DFT results

Calculations on electrons in Sr2CaS3 [P-3m1] with HSE06 with spin–orbit coupling yield a (S²σ/τ)_max at T = 300 K of 10 ×10¹⁰ W/(m K² s), a (S²σ/τ)_max at T = 600 K of 29 ×10¹⁰ W/(m K² s) and a (S²σ/τ)_max at T = 900 K of 52 ×10¹⁰ W/(m K² s).

With HSEsol, we obtain for Rh2In2Sn [P-3m1] (+3% biaxial strain in the (0001) plane, other dimensions held) a frequency of the lowest Γ-point optical mode (negative values denote imaginary frequencies) of 96.66 cm^-1.

Calculations on NaTl2InBr6 [R-3] with HSE06 yield a calculated electronic band gap of 3.31 eV.

With PBEsol, we obtain for MgMnW2O8 [P-1] (2 + 2 superlattice) (remark: not the ground state) an enthalpy of formation of -2.24 eV/atom.

With r2SCAN+rVV10, we obtain for In2NpCl8 [C2/m] an electron effective mass at 7° from the c axis of 18 m_e.

Calculations on TaV2O6 [Amm2] with r2SCAN+U yield a √⟨u_a²⟩ of O at 298 K of 0.067 Å, an rms displacement of O along the b axis at 298 K of 0.073 Å and a √⟨u_c²⟩ of O at 298 K of 0.073 Å.

Calculations on CdZrSi2O7 [C2] with G0W0+BSE yield a binding energy Eb of the lowest-energy direct exciton of 0.614 eV, an EX (lowest bright state) of 5.902 eV, a reflectance at 589 nm of 8.887 % and a real part of the complex refractive index at 589 nm of 1.849.

With r2SCAN, we obtain for tin tetraborate [P2/c] an enthalpy of formation of -2.34 eV/atom.